First-principles data

Sc2Si3 in P-1, triclinic by r2SCAN => unit cell volume 343.0 Å³, number of atoms in the cell 20, volume per atom 17.15 Å³
In3GaAlP2As3 in Cm, monoclinic by LDA => unit cell volume 484.7 Å³, number of atoms in the cell 20
Rb in I41/amd, tetragonal by vdW-DF => unit cell volume (4 atoms) 304.2 Å³
InSb2S4Cl in C2/m, monoclinic by LAK => unit cell volume 842.9 Å³, number of atoms in the cell 32, volume per atom 26.34 Å³
ZrAuCuZn in F-43m, cubic by r2SCAN+SOC => unit cell volume 260.2 Å³, number of atoms in the cell 16
Sr3Bi2Co2O9 in Imm2 by r2SCAN => unit cell volume 478.1 Å³, number of formula units Z 2
AgIn in P21/m, monoclinic by PBEsol => unit cell volume (Z = 2) 81.25 Å³
Ge2BiSbS5 in Cm, monoclinic by PBEsol => unit cell volume 415.2 Å³, number of atoms in the cell 18
Hf3Zr2CN4 in R3m by PBEsol => unit cell volume (hexagonal axes) 351.3 Å³, number of formula units Z 3
Li4CeSc3S8 in R-3m by r2SCAN => unit cell volume (hexagonal axes, Z = 3) 915.8 Å³
LaAlO3 in Imma by rSCAN => unit cell volume (20 atoms) 216.7 Å³, volume per atom 10.84 Å³
CaMg3H4N4 in P2 by r2SCAN => unit cell volume 125.6 Å³, number of formula units Z 1
Nb2Sn3S6Se4 in Cm, monoclinic by rVV10 => unit cell volume 739.3 Å³, number of formula units Z 2
CaBN in I4/mmm, tetragonal by r2SCAN => unit cell volume 166.9 Å³, number of atoms in the cell 12
BaAuNiGa in R3m, rhombohedral by PBEsol => unit cell volume (hexagonal axes) 275.8 Å³, number of atoms in the cell 12, volume per atom 22.99 Å³
TiSe2 in R3m, rhombohedral by r2SCAN+rVV10 => unit cell volume (hexagonal axes, 27 atoms) 596.2 Å³